Computed values

RPBE run on 1T-LiTiS2 (P-3m1) finished: conventional cell volume = 65.93 Å³, number of formula units Z = 1, volume per atom = 16.48 Å³
r2SCAN run on Zr2ReCo3 (C2/m) finished: unit cell volume = 178.9 Å³, number of atoms in the cell = 12, volume per atom = 14.91 Å³
r2SCAN run on Ba2SiTe4 (P2_1/m) finished: cell volume V = 535.1 Å³, number of formula units Z = 2
HSE06 run on AgRbK2OI2 (I4mm) finished: volume of the conventional unit cell (Z = 2) = 502.5 Å³
PBEsol run on Mn2Al (I4/mcm) (remark: not the ground state; doubtful) finished: volume of the conventional unit cell = 145.0 Å³, number of atoms in the cell = 12, volume per atom = 12.08 Å³
r2SCAN run on Ta21Se4S3 (C2/m) finished: cell volume (Z = 2) = 1012 Å³
PBE run on Co4Ta4Si7 (I4/mmm) finished: unit cell volume (60 atoms) = 783.0 Å³
r2SCAN+rVV10 run on ottemannite Sn2S3 finished: cell volume (Z = 4) = 475.0 Å³, volume per atom = 23.75 Å³
r2SCAN+rVV10 run on SrPd5 (P6/mmm) finished: unit cell volume (6 atoms) = 109.6 Å³, volume per atom = 18.27 Å³
BEEF-vdW run on CsCaP (P4/nmm) finished: unit cell volume = 215.1 Å³, number of formula units Z = 2
r2SCAN run on Pb4SnSe2Te3 (Imm2) finished: unit-cell volume (20 atoms) = 646.1 Å³
MACE-MPA-0+D3(BJ) (machine-learned potential) run on CaIrO3-type MgSiO3 finished: unit cell volume = 164.6 Å³, number of atoms in the cell = 20
r2SCAN run on β-tin Ge finished: volume of the conventional unit cell = 74.57 Å³, number of atoms in the cell = 4, volume per atom = 18.64 Å³
r2SCAN run on Li5Cd4In2VS12 (P-4) finished: unit-cell volume = 550.8 Å³, number of formula units Z = 1, volume per atom = 22.95 Å³
PET-MAD-S 1.6 (machine-learned potential) run on CuInTe2 (C2/m) finished: unit cell volume (8 atoms) = 198.3 Å³
r2SCAN+D3(BJ) run on SbTeSe4 (C2) finished: cell volume = 1291 Å³, number of formula units Z = 8, volume per atom = 26.89 Å³